Computed values

Compound	Symmetry	Method	Result
Y2NbC2	C2/c, #15	r²SCAN	V_zz(Nb) -10.2 ×10²¹ V/m²; quadrupole asymmetry parameter for niobium 0.51; modulus of the niobium nuclear quadrupole coupling e²Qq/h 79.0 MHz; Nb NQR frequency ν_NQR (highest line) 12.9 MHz; V_zz(C) 1.04 ×10²¹ V/m²; quadrupole asymmetry parameter for carbon 0.69
Ba3ZnIrO6	C2/c	r²SCAN	V_zz(Zn) -7.79 ×10²¹ V/m²; quadrupole asymmetry parameter for zinc 0.85; modulus of the zinc nuclear quadrupole coupling e²Qq/h 23.0 MHz; Zn NQR frequency ν_NQR (highest line) 6.23 MHz